zirconium vanadium molybdenum germanide (Zr3VMo2Ge4) (Amm2, #38) was studied in PET-OMat-S (machine-learned potential), where its volume of the unit cell equals 344.9 Å³, its number of atoms in the cell equals 20 and its volume per atom equals 17.24 Å³.

Within r²SCAN, cesium thallium fluoride (CsTlF3) (Fm-3m, #225) is found to have a unit cell volume (Z = 8) of 877.6 Å³.

K5CuSb2 (R-3m) was studied in r²SCAN, where its volume of the unit cell (hexagonal axes) equals 857.8 Å³ and its number of atoms in the cell equals 24.

Within PET-OMat-S (machine-learned potential), ZnAu2SiSe4 (I-4, #82) is found to have a volume of the conventional unit cell (Z = 2) of 394.0 Å³.

mercury lead selenide (HgPb4Se5) (R-3m, #166) was studied in PBEsol, where its conventional cell volume (hexagonal axes) equals 816.4 Å³ and its number of formula units Z equals 3.

strontium yttrium oxide (Sr3Y2O6) (I4/mmm, #139) was studied in r²SCAN, where its unit-cell volume (22 atoms) equals 375.7 Å³.

Ca2Mg3Cu intermetallic (R-3m, #166) was studied in r²SCAN, where its unit cell volume (hexagonal axes) equals 451.7 Å³, its number of atoms in the cell equals 18 and its volume per atom equals 25.09 Å³.

Within MACE-MPA-0 (machine-learned potential), AgCu2MnSe4 (P1) is found to have a unit cell volume of 369.4 Å³ and a number of formula units Z of 2.

FePt2Cu intermetallic (R-3m, #166) was studied in r²SCAN, where its volume of the unit cell (hexagonal axes, Z = 3) equals 165.6 Å³.

Within r²SCAN, calcium rhodium zinc germanide (Ca2Rh3ZnGe4) (P-4m2, #115) is found to have a unit cell volume (10 atoms) of 181.0 Å³.

barium arsenide (BaAs3) (C2/m, #12) was studied in PBE, where its unit-cell volume equals 452.8 Å³, its number of formula units Z equals 4 and its volume per atom equals 28.30 Å³.

Within LDA, zirconium oxide (Zr2O) (P-3m1, #164) is found to have a volume of the unit cell (3 atoms) of 45.86 Å³.